formula  space group  functional  remark  result  lab value
cadmium platinum rhodium oxide (CdPtRh2O6)  #65  HSE  -  sizes of the largest moments within atomic spheres (Rh) 0.44 μB; sizes of the largest moments within atomic spheres (O) 0.16 μB; sizes of the largest moments within atomic spheres (Pt) 0.15 μB  -
barium palladium tantalum oxide (Ba2PdTaO6)  #225  HSE  -  sizes of the largest moments within atomic spheres (Pd) 0.67 μB  -
LiYb(CN2)2  Pbcn  HSE  -  sizes of the largest moments within atomic spheres (Yb) 0.98 μB  -
Na3Co(CO3)(PO4)  #4  HSE  -  sizes of the largest moments within atomic spheres (Co) 2.62 μB  -
Ba2CoSbO6  #139  HSE  -  sizes of the largest moments within atomic spheres (Co) 3.02 μB; sizes of the largest moments within atomic spheres (O) 0.17 μB  -
potassium copper rhodium bromide (KCuRhBr6)  #5  HSE  -  sizes of the largest moments within atomic spheres (Cu) 0.62 μB  -
lanthanum cobalt manganese oxide (La8CoMn7O24)  #221  HSE  -  sizes of the largest moments within atomic spheres (Mn) 3.48 μB; sizes of the largest moments within atomic spheres (Co) 0.53 μB  -
DyFe3(BO3)4  #152  HSE  4f moments left out  sizes of the largest moments within atomic spheres (Fe) 4.08 μB  ordered moment 4.5 μB (for Fe, low temperature, neutron diffraction)
AgMg(SO4)2  #14  HSE  -  sizes of the largest moments within atomic spheres (Ag) 0.55 μB  -
CsO2  C2/m  HSE  -  sizes of the largest moments within atomic spheres (O) 0.31 μB  -
Ge2WF8  #2  HSE  -  sizes of the largest moments within atomic spheres (W) 0.89 μB  -
Cu3(CO3)2(OH)2  #14  HSE  -  sizes of the largest moments within atomic spheres (Cu) 0.76 μB  -
aluminum vanadium tungsten oxide (AlVWO6)  #163  HSE  -  sizes of the largest moments within atomic spheres (V) 1.60 μB  -
MnSiB  #11  HSE  -  sizes of the largest moments within atomic spheres (Mn) 2.05 μB  -
CoIn2GeO6  #146  HSE  -  sizes of the largest moments within atomic spheres (Co) 2.60 μB  -
PtAuTeO6  #15  HSE  -  sizes of the largest moments within atomic spheres (Au) 0.54 μB  -
Zn3Fe2(SeO3)6  #14  HSE  -  sizes of the largest moments within atomic spheres (Fe) 4.02 μB; sizes of the largest moments within atomic spheres (O) 0.12 μB  -
copper gold fluoride (CuAuF5)  #2  HSE  -  sizes of the largest moments within atomic spheres (Cu) 0.82 μB  -
RbCo(SO4)2  #2  HSE  -  sizes of the largest moments within atomic spheres (Co) 3.14 μB  -
Fr2Np3O8(TeO3)2  #2  HSE  -  sizes of the largest moments within atomic spheres (Np) 0.83 μB  -
PbAc2NiO6  C2/m  HSE  -  sizes of the largest moments within atomic spheres (Ni) 1.69 μB  -
NiB2O4  #15  HSE  -  sizes of the largest moments within atomic spheres (Ni) 1.73 μB  -
barium gallium uranium bromide (BaGa2UBr8)  #10  HSE  -  sizes of the largest moments within atomic spheres (U) 1.94 μB  -
calcium nickel oxide (Ca2Ni2O5)  #55  HSE  -  sizes of the largest moments within atomic spheres (Ni) 0.97 μB  -